First-principles data

Ag2ZnF8 in P4/mcc by r2SCAN -> average Bader charge of Ag 1.55 e, average Bader charge of Zn 1.58 e, average Bader charge of F -0.58 e
YScO3(001) (Pnma)/FeCo(110) (Pm-3m) stack by r²SCAN+rVV10 (remark: an idealized interface; this method failed its lab check) -> inverse interface capacitance 1/Ci (ions frozen) -0.2 m²/F, ΔEOT (frozen ions) -0.1 Å